{"formula": "NiAs-type TiAs", "sg": "P63/mmc", "case": "at 4 GPa", "xc": "optB88-vdW", "near-Fermi-level density of states (DOS, window half-width ≈ 0.2 eV) [states/eV per atom]": 0.822, "average v_F [10⁵ m/s]": 2.908}
{"formula": "Mg(OH)2(0001)/RuO2(101) stack", "xc": "r²SCAN+rVV10", "remark": "this method missed its lab check", "total (electronic + ionic) dielectric constant of the film's bulk phase along the interface normal": 4.10, "optical dielectric constant of the film's bulk crystal along the film normal": 2.56}
{"formula": "magnesium metavanadate (MgV2O6)", "sg": "C2/c", "xc": "r2SCAN meta-GGA", "calculated E_gap [eV]": 3.2}
{"formula": "magnesium oxide (MgO)", "case": "N_O defect", "xc": "HSE06 hybrid DFT", "emission FWHM at 300 K for electron capture in charge state 0 [eV]": 0.77}
{"formula": "C12H12O4", "sg": "P-1", "xc": "r²SCAN+rVV10", "avg. Bader charge (C) [e]": 0.32, "avg. Bader charge (H) [e]": 0.07, "avg. Bader charge (O) [e]": -1.16}
{"formula": "MgTa2Ir3Sb3", "sg": "Cc", "xc": "r2SCAN meta-GGA", "electron effective mass along [010] [m_0]": 0.53, "electron effective mass along a direction 18° from the reciprocal axis c* [m_0]": 0.60, "electron mass 18° off the a-axis [m_0]": 0.86}
{"formula": "WMoTeSe2S", "sg": "P3m1", "xc": "r²SCAN+rVV10", "plasma energy [eV]": 0.52, "rms band velocity at the Fermi level [×10⁵ m/s]": 1.83, "electrical resistivity times electron MFP [×10⁻¹⁶ Ω m²]": 366, "ω_p,min [eV]": 0.00, "maximum Drude plasma frequency [eV]": 0.64, "ρ_0λ along the best axis [×10⁻¹⁶ Ω m²]": 244}
{"formula": "Ti3AlC(110)/SrMg2N2(10-11) stack", "xc": "r²SCAN+rVV10", "remark": "this method failed a lab check: work of separation", "W_sep [J m⁻²]": 2.05}